Simulation summary

Formula, Theory, Remark, Spacing [Å]
Mo(110) on top of LiGaO2(010) (β-NaFeO2 type), r2SCAN+rVV10, the interface didn't stay intact, 1.23
TiN(001) on top of NaTaO3(001) (orthorhombic perovskite type), r2SCAN+rVV10, -, 1.80
Sn(100) on top of LaAlO3(10−14) (rhombohedral perovskite type), r2SCAN+rVV10, -, 2.16
Ag(001) on top of TiO2(100) (rutile structure), r2SCAN+rVV10, -, 2.21
Al3Sc(111) on top of MgO(110) (rock salt type), r2SCAN+rVV10, -, 2.12
RuAl(110) on top of ZnO(10−10) (wurtzite type), r2SCAN+rVV10, -, 1.93
Hf(0001) on top of ThO2(110) (fluorite type), r2SCAN+rVV10, -, 2.25
Pt(111) on top of Y2SiO5(−111) (X2 oxyorthosilicate type), r2SCAN+rVV10, -, 2.10
Ru(0001) on top of CaO(001) (rock salt type), r2SCAN+rVV10, -, 2.57
CoAl(110) on top of C(001) (diamond structure), r2SCAN+rVV10, -, 1.81
Ru(0001) on top of CaCO3(10−14) (calcite type), r2SCAN+rVV10, -, 2.23
Cu3Au(111) on top of Ti-terminated PbTiO3(100) (tetragonal perovskite type), r2SCAN+rVV10, -, 2.36
CuPd(110) on TiO2(101) (anatase structure), r2SCAN+rVV10, -, 1.82
Ag(001) on top of HfO2(111) (baddeleyite structure), r2SCAN+rVV10, -, 2.04
Ir(001) on top of Sn-terminated SrSnO3(010) (orthorhombic perovskite type), r2SCAN+rVV10, -, 1.61
Ag(001) on ScPO4(100) (zircon structure), r2SCAN+rVV10, -, 2.25
Nb(110) on top of Al2O3(0001) (corundum structure), r2SCAN+rVV10, -, 2.06
In(101) on top of NaTaO3(001) (orthorhombic perovskite type), r2SCAN+rVV10, -, 2.31
Bi(0001) on WO3(−101) (monoclinic tungsten trioxide structure), r2SCAN+rVV10, -, 1.74
Cd(0001) on top of SiO2(001) (α-cristobalite structure), r2SCAN+rVV10, -, 1.63
Cr(110) on top of ZrO2-terminated BaZrO3(001) (cubic perovskite type), r2SCAN+rVV10, -, 1.63
Ir(001) on ZnF2(110) (rutile structure), r2SCAN+rVV10, -, 1.99